Ca2Pt3CuGe4 [P-4m2]; r²SCAN; EFG V_zz (Ca) 0.99 ×10²¹ V/m²; η_Q(Ca) 0.44; modulus of the calcium nuclear quadrupole coupling e²Qq/h 0.981 MHz; highest Ca NQR frequency 0.206 MHz; EFG V_zz (Cu) 1.31 ×10²¹ V/m²; η_Q(Cu) 0.00
HfZr2TiO8 [P-42m], +0.5% biaxial strain in the (100) plane; r²SCAN; strain energy per atom 0.738 meV/atom; average in-plane stress (σ_xx + σ_yy)/2 (tensile > 0) 2.163 GPa